Simulation summary

With DFT-r2SCAN, we obtain for La6MoO12 (R-3, #148) (at 600 K) a 3rd-order/2nd-order force ratio in percent for thermal displacements with classical statistics of 21, a percentage contribution of four-phonon processes to the scattering of heat-carrying phonons of 10 and a percentage contribution of tunneling to thermal conductivity of 34.
Calculations on Cu2ZnSiTe3S (Cm, #8) (at 600 K) with DFT-r2SCAN yield a 3rd-order/2nd-order force ratio in percent for thermal displacements with classical statistics of 30, a percentage contribution of four-phonon processes to the scattering of heat-carrying phonons of 21 and a percentage contribution of tunneling to thermal conductivity of 4.
Calculations on NbSb3O8 (Pc, #7) (at 600 K) with DFT-r2SCAN yield a 3rd-order/2nd-order force ratio in percent for thermal displacements with classical statistics of 19, a percentage contribution of four-phonon processes to the scattering of heat-carrying phonons of 21 and a percentage contribution of tunneling to thermal conductivity of 45.
With DFT-r2SCAN, we obtain for Ho6WO12 (R-3, #148) (at 300 K) a 3rd-order/2nd-order force ratio in percent for thermal displacements with classical statistics of 15, a percentage contribution of four-phonon processes to the scattering of heat-carrying phonons of 10 and a percentage contribution of tunneling to thermal conductivity of 11.
With DFT-r2SCAN, we obtain for scheelite SrWO4 (I41/a) (at 300 K) a 3rd-order/2nd-order force ratio in percent for thermal displacements with classical statistics of 14, a percentage contribution of four-phonon processes to the scattering of heat-carrying phonons of 6 and a percentage contribution of tunneling to thermal conductivity of 8.
Calculations on Na2Tm2B2TeO10 (P2_1/c, #14) (at 600 K) with DFT-r2SCAN yield a 3rd-order/2nd-order force ratio in percent for thermal displacements with classical statistics of 20, a percentage contribution of four-phonon processes to the scattering of heat-carrying phonons of 17 and a percentage contribution of tunneling to thermal conductivity of 26.
With DFT-r2SCAN, we obtain for CaNb4O11 (P6322) (at 300 K) a 3rd-order/2nd-order force ratio in percent for thermal displacements with classical statistics of 13, a percentage contribution of four-phonon processes to the scattering of heat-carrying phonons of 17 and a percentage contribution of tunneling to thermal conductivity of 53.
Calculations on β-SrCN2 (R-3m) (at 300 K) with DFT-r2SCAN yield a 3rd-order/2nd-order force ratio in percent for thermal displacements with classical statistics of 17.
Calculations on stannite CuZn2InS4 (I-42m, #121) (at 600 K) with DFT-r2SCAN yield a 3rd-order/2nd-order force ratio in percent for thermal displacements with classical statistics of 29, a percentage contribution of four-phonon processes to the scattering of heat-carrying phonons of 29 and a percentage contribution of tunneling to thermal conductivity of 4.
With r2SCAN+U, we obtain for GaCrGeO6 (P4_2nm, #102) (at 300 K) a 3rd-order/2nd-order force ratio in percent for thermal displacements with classical statistics of 14, a percentage contribution of four-phonon processes to the scattering of heat-carrying phonons of 5 and a percentage contribution of tunneling to thermal conductivity of 6.
With r2SCAN+rVV10, we obtain for LaHICl (P63mc) (at 600 K) a 3rd-order/2nd-order force ratio in percent for thermal displacements with classical statistics of 29, a percentage contribution of four-phonon processes to the scattering of heat-carrying phonons of 12 and a percentage contribution of tunneling to thermal conductivity of 3.
With DFT-r2SCAN, we obtain for Mo5Ge3 (I4/mcm, #140) (at 600 K) a 3rd-order/2nd-order force ratio in percent for thermal displacements with classical statistics of 19, a percentage contribution of four-phonon processes to the scattering of heat-carrying phonons of 10 and a percentage contribution of tunneling to thermal conductivity of 11.